Computed values

We ran OFR2 on Cd<sub>2</sub>Te<sub>3</sub>Zn [Immm] and found that its DOS within ~0.2 eV of E<sub>F</sub> is 0.487 states/eV per atom.
We ran LDA on AuNiPb<sub>2</sub> [P-3m1] and found that its DOS within ~0.2 eV of E<sub>F</sub> is 0.556 states/eV per atom and its ⟨v<sub>F</sub>⟩ is 6.833 10⁵ m/s.
When Sc3C2 [P-3m1] is calculated with r2SCAN+SOC, the DOS within ~0.2 eV of E<sub>F</sub> is 0.326 states/eV per atom.
We ran PBEsol on AlIn<sub>4</sub>N<sub>3</sub>P<sub>2</sub> [Cm] and found that its DOS within ~0.2 eV of E<sub>F</sub> is 0.049 states/eV per atom.